First-principles data

Formula & Symmetry & Theory & Result \\
\hline
intermetallic CrNiRuRh & Pmmm & r²SCAN & field gradient Vzz (Cr) -1.56 ×10²¹ V/m²; field gradient's asymmetry (Cr) 0.30; quadrupole coupling size (Cr) 5.65 MHz; highest NQR line (Cr) 2.86 MHz; field gradient Vzz (Ni) -2.06 ×10²¹ V/m²; field gradient's asymmetry (Ni) 0.04 \\
Sc2CS & P63/mmc & r²SCAN & field gradient Vzz (Sc) 0.19 ×10²¹ V/m²; field gradient's asymmetry (Sc) 0.00; quadrupole coupling size (Sc) 1.01 MHz; highest NQR line (Sc) 0.216 MHz; field gradient Vzz (C) 0.31 ×10²¹ V/m²; field gradient's asymmetry (C) 0.00 \\